compound	symmetry	system	functional	remark	result
Ag2GeS3	P21/c	-	r²SCAN	-	effective mass of electrons at an angle of 24° to the normal of the (100) plane 0.20 m₀; electron effective mass along b 0.23 m₀; electron mass 5° off the [10−1] direction 0.24 m₀
Ba3Al2SnGe (barium aluminum tin germanide)	Imm2	-	r²SCAN	-	orbital-resolved DOS at E_F for Ba 5d (eV⁻¹ per Ba atom) 0.51; orbital-resolved DOS at E_F for Al 3p (eV⁻¹ per Al atom) 0.25; orbital-resolved DOS at E_F for Sn 5s (eV⁻¹ per Sn atom) 0.006; orbital-resolved DOS at E_F for Sn 5p (eV⁻¹ per Sn atom) 0.14; orbital-resolved DOS at E_F for Ge 4s (eV⁻¹ per Ge atom) 0.008; orbital-resolved DOS at E_F for Ge 4p (eV⁻¹ per Ge atom) 0.14
Ca5Au2Sb	I4/mcm	-	r²SCAN	-	ΔH_f -0.84 eV per atom
Ni3Cu2Ga8 intermetallic	Cmmm	-	r²SCAN	-	reflection dip wavelength λ_dip 540 nm; reflectivity at the bottom of the spectral dip 54 %
SrAgAs (strontium silver arsenide)	P63/mmc	-	r²SCAN	-	thermal pressure slope ∂P_th/∂T along a at 300 K 2.9 MPa/K; thermal pressure slope ∂P_th/∂T along b at 300 K 2.9 MPa/K; thermal pressure slope ∂P_th/∂T along c at 300 K 2.0 MPa/K
LiAgPb2Cl6	R3	neutral Cl vacancy (site 1 of 2), 40-atom cell	AM05	-	net spin magnetization integrated over the cell 0.999 Bohr magnetons; highest spin moment of any atom 0.281 Bohr magnetons
Ba5GaRh2O11 (barium gallium rhodium oxide)	Pnma	-	r2SCAN shifted to the HSE06 gap	-	refractive index along the a axis at 589 nm 0.81; n_b(589 nm) 2.03; refractive index n_c at 589 nm 1.76
Ca5Cu2 intermetallic	C2/c	-	r²SCAN	-	per-atom electron population of the occupied Cu(3d) states 9.9; normalized first moment of the occupied Cu 3d projected density of states about E_F -2.96 eV
Zn2InSb2 (zinc indium antimonide)	P-3m1	-	PET-OMat-S (machine-learned potential)	-	softest optical mode frequency at q = 0 (negative if unstable) 41.38 1/cm
LaAuGa intermetallic	C2/m	-	r²SCAN	-	density of states at the Fermi level 0.54 per eV per atom
Zn2CdHgS3Se	Pm	-	PBEsol	-	softest optical mode frequency at q = 0 (negative if unstable) 26.22 1/cm
KNaS (potassium sodium sulfide)	Pnma	Tb on the Na site	r2SCAN with HSE06 band edges	further charges may be stable; 4f levels left out	charge-state transition level (2+/+) referenced to the VBM 2.66 eV; charge-state transition level (2+/+) under the CBM 0.96 eV
LaAu3Zn9 intermetallic	C2/m	-	r²SCAN	-	ΔH_f -0.27 eV per atom
β-K2SO4-type Ba2SiO4 (001)	-	outermost layer Ba, subsurface 2 O	r²SCAN	-	displacement of surface barium atoms away from the middle of the slab -0.12 Å
Ca2MgSe3 (calcium magnesium selenide)	Immm	-	r²SCAN	-	electronic contribution to the dielectric constant 5.35; ionic permittivity 18.8; n 2.31; linear birefringence 0.006; sub-bandgap reflectance 0.157; electronic polarizability α_e 20.6 Å³ per formula unit
RbAcZnTe3	P21/m	-	r2SCAN+rVV10	-	minimum Zn–Te interatomic distance 2.61 Å; minimum Ac–Te interatomic distance 3.29 Å; minimum Rb–Te interatomic distance 3.64 Å
orthorhombic TiGe2 (111) grown on tetragonal TiAl3 (101)	-	-	r2SCAN+rVV10	-	work of interfacial separation 3.11 J/m^2; shortest film–substrate distance 2.45 Å; V_CPD -0.03 eV
Ta3O6N	Cm	p-type carriers	r2SCAN+SOC	-	Seebeck coefficient S at T = 300 K and doping concentration 1e+18 cm⁻³ 663 μV K⁻¹; Seebeck coefficient S at T = 300 K and doping concentration 1e+19 cm⁻³ 465 μV K⁻¹; Seebeck coefficient S at T = 300 K and doping concentration 1e+20 cm⁻³ 268 μV K⁻¹; Seebeck coefficient S at T = 300 K and doping concentration 1e+21 cm⁻³ 75 μV K⁻¹
SrPtAl	P213	-	r²SCAN	-	free-carrier plasma energy without interband screening 3.77 eV; lowest plasmon excitation energy 11.12 eV; solar absorptivity of the opaque material 46 %; visible light transmission (VLT) through a 10 nm film 34 %; mean interband ε″ (800–2500 nm) 23
Sc3IrO6 (scandium iridium oxide)	R-3	electron transport	HSE06+SOC	-	Seebeck coefficient S at T = 300 K and doping concentration 1e+18 cm⁻³ -746 μV K⁻¹; Seebeck coefficient S at T = 300 K and doping concentration 1e+19 cm⁻³ -547 μV K⁻¹; Seebeck coefficient S at T = 300 K and doping concentration 1e+20 cm⁻³ -350 μV K⁻¹; Seebeck coefficient S at T = 300 K and doping concentration 1e+21 cm⁻³ -158 μV K⁻¹
Rb2CaMgBi2	P-4m2	-	PBEsol	doubtful	total (electronic + ionic) dielectric constant 13.9
FeNb2O7 (iron niobium oxide)	P-1	-	r2SCAN+U+rVV10	-	ΔH_f -2.48 eV per atom
Zn2TaN3 (zinc tantalum nitride)	Cmc21	600 K	r²SCAN	-	κ_L along a 9.9 W m-1 K-1; κ_L,b 10 W m-1 K-1; c-axis phonon thermal conductivity k_ph 12 W m-1 K-1
IrIn3	Pnma	-	r²SCAN	-	per-atom electron population of the occupied Ir(5d) states 8.1; normalized first moment of the occupied Ir 5d projected density of states about E_F -2.82 eV; per-atom electron population of the occupied In(5s) states 1.1; normalized first moment of the occupied In 5s projected density of states about E_F -5.90 eV; per-atom electron population of the occupied In(5p) states 1.9; normalized first moment of the occupied In 5p projected density of states about E_F -3.89 eV